Computed values

Q: What does HSE06 give for Ag2InSn in P21/m (remark: doubtful: it relaxed to a cell whose proportions differ from the given one's by over 8%)?
A: The volume of the conventional unit cell (8 atoms) is 173.8 Å³ and the volume per atom is 21.73 Å³.

Q: What does MACE-MPA-0 (machine-learned potential) give for ordered Si₁.₅Ge₀.₅C in Cmc2₁?
A: The volume of the conventional unit cell is 324.0 Å³, the number of atoms in the cell is 24 and the volume per atom is 13.50 Å³.

Task: estimate the r2SCAN+U result for CrMgBiO₅ in P2₁/c.
Answer: volume of the conventional unit cell 441.3 Å³, number of formula units Z 4 and volume per atom 13.79 Å³

Q: What does PBE give for TaTiC2 in P4/mmm?
A: The volume of the conventional unit cell (4 atoms) is 42.51 Å³.

Q: What does PBEsol give for Pb3Zn4Te7 in Cm?
A: The volume of the conventional unit cell is 953.3 Å³, the number of atoms in the cell is 28 and the volume per atom is 34.05 Å³.

Task: estimate the PBEsol result for HgCd₃Se₂Te₂ in P3m1.
Answer: volume of the conventional unit cell 249.4 Å³, number of atoms in the cell 8 and volume per atom 31.17 Å³

Q: What does SevenNet-l3i5 (machine-learned potential) give for NiCo₃Zr₂Si₄ in C222?
A: The volume of the conventional unit cell is 272.9 Å³ and the number of atoms in the cell is 20.

Task: estimate the PBEsol result for Ga₂AuAg₇Sb in Cm.
Answer: volume of the conventional unit cell (22 atoms) 379.3 Å³ and volume per atom 17.24 Å³

Q: What does PBE give for half-Heusler SnNiHf?
A: The volume of the conventional unit cell is 229.6 Å³ and the number of formula units Z is 4.

Q: What does PBE+U give for V₅Li₄O₁₂ in P-3?
A: The volume of the conventional unit cell is 211.7 Å³, the number of formula units Z is 1 and the volume per atom is 10.08 Å³.

Q: What does r2SCAN+U give for K₃CrCO₇P in P2₁/m?
A: The volume of the conventional unit cell is 368.7 Å³ and the number of formula units Z is 2.

Q: What does r2SCAN+rVV10 give for AlCdCl₄ in P-1?
A: The volume of the conventional unit cell is 320.2 Å³ and the number of atoms in the cell is 12.

Task: estimate the PET-MAD-S 1.6+D3(BJ) (machine-learned potential) result for cubic CdKF₃.
Answer: volume of the conventional unit cell 82.93 Å³, number of formula units Z 1 and volume per atom 16.59 Å³

Task: estimate the PET-OMat-S (machine-learned potential) result for LaNaSe₂ in R-3m.
Answer: volume of the conventional unit cell (hexagonal axes) 347.7 Å³ and number of formula units Z 3

Q: What does r2SCAN+rVV10 give for ZnBeRuLa in Pmma?
A: The volume of the conventional unit cell (8 atoms) is 144.6 Å³.

Q: What does MACE-MPA-0 (machine-learned potential) give for Co₂Rh₃Ru in P3m1?
A: The volume of the conventional unit cell (Z = 1) is 79.24 Å³ and the volume per atom is 13.21 Å³.

Q: What does PBE+D3(BJ) give for SnSiGe₂ in P-4m2?
A: The volume of the conventional unit cell is 99.61 Å³ and the number of formula units Z is 1.

Task: estimate the r²SCAN result for Al₅InP₂Sb₄ in Cm.
Answer: volume of the conventional unit cell (24 atoms) 650.5 Å³ and volume per atom 27.11 Å³

Q: What does LDA give for BAlAs₂ in Pmm2?
A: The volume of the conventional unit cell (Z = 3) is 210.3 Å³.

Q: What does HSE06 give for Hf₃N₄ in Cmcm?
A: The volume of the conventional unit cell is 332.1 Å³ and the number of formula units Z is 4.

Task: estimate the HSE06 result for CdInAlGeP4 in I-4.
Answer: volume of the conventional unit cell (Z = 2) 362.6 Å³

Q: What does PBE+D3(BJ) give for Sn₃S₂Se₄ in P3m1?
A: The volume of the conventional unit cell is 221.0 Å³ and the number of atoms in the cell is 9.

Task: estimate the r²SCAN result for Cr₂CeB₆ in Immm.
Answer: volume of the conventional unit cell (18 atoms) 165.6 Å³

Q: What does PBEsol give for ω-Nb in P6/mmm?
A: The volume of the conventional unit cell is 53.37 Å³, the number of atoms in the cell is 3 and the volume per atom is 17.79 Å³.

Task: estimate the PET-OMAD-S (machine-learned potential) result for zinc blende InAs.
Answer: volume of the conventional unit cell (8 atoms) 226.2 Å³

Task: estimate the PBEsol result for Zn4InHg3Al4 in I4mm.
Answer: volume of the conventional unit cell (24 atoms) 442.9 Å³

Q: What does PET-OMAD-S (machine-learned potential) give for TaMoRhPt in Pmmm?
A: The volume of the conventional unit cell (Z = 1) is 60.12 Å³.

Task: estimate the PET-OMAD-S (machine-learned potential) result for Pd2Au2Ag3 in C2/m.
Answer: volume of the conventional unit cell (Z = 2) 224.3 Å³

Q: What does HSE06+D3 give for GaAgP₂SeS₅ in P1?
A: The volume of the conventional unit cell (Z = 1) is 213.6 Å³ and the volume per atom is 21.36 Å³.

Q: What does vdW-DF-C09 give for Al2O3 in P3121?
A: The volume of the conventional unit cell (Z = 3) is 177.8 Å³.

Q: What does r²SCAN give for Mg2Cu3Ga in R-3m?
A: The volume of the conventional unit cell (hexagonal axes, Z = 3) is 261.2 Å³ and the volume per atom is 14.51 Å³.

Q: What does vdW-DF-C09 give for Mo₃N₂ in R3m?
A: The volume of the conventional unit cell (hexagonal axes) is 166.8 Å³ and the number of formula units Z is 3.